- MgSnP<sub>2</sub>O<sub>7</sub> (P-1, #2): r2SCAN unit cell volume 277.9 Å³, number of atoms in the cell 22
- Pd-Cd compound Pd<sub>2</sub>Cd (P6<sub>3</sub>/mmc, #194): r2SCAN volume of the unit cell 99.66 Å³, number of atoms in the cell 6, volume per atom 16.61 Å³
- ZrSSe (Cmc2<sub>1</sub>, #36): r2SCAN+D3(BJ) unit cell volume 293.1 Å³, number of atoms in the cell 12, volume per atom 24.43 Å³
- Cs2GaBSe6 (P21): PBE volume of the conventional unit cell 665.7 Å³, number of formula units Z 2, volume per atom 33.29 Å³
- NaCuB2Te4 (I422): PBEsol volume of the unit cell 341.8 Å³, number of atoms in the cell 16
- Li2PtH (R-3m): r2SCAN unit cell volume (hexagonal axes) 128.3 Å³, number of atoms in the cell 12
- Sc2IrCo (Fm-3m): LAK unit-cell volume 272.1 Å³, number of formula units Z 4
- Hf-Pd compound HfPd<sub>5</sub> (P2/m, #10): PET-MAD-S 1.6 (machine-learned potential) unit cell volume (6 atoms) 93.93 Å³
- sodium lanthanum thallium sulfide (NaLa<sub>2</sub>TlS<sub>4</sub>) (P2/m, #10): PET-OMat-S (machine-learned potential) unit-cell volume 224.8 Å³, number of formula units Z 1
- LaMo5 (P4/mmm): PET-OMAD-S (machine-learned potential) unit cell volume 105.1 Å³, number of atoms in the cell 6
- strontium iron palladium oxide (Sr<sub>2</sub>FePdO<sub>6</sub>) (R-3, #148): r2SCAN+U unit cell volume (hexagonal axes, Z = 3) 361.2 Å³
- Ni-Pd-Sn compound Ni<sub>2</sub>Pd<sub>2</sub>Sn<sub>3</sub> (Amm2, #38): LDA unit cell volume 237.6 Å³, number of formula units Z 2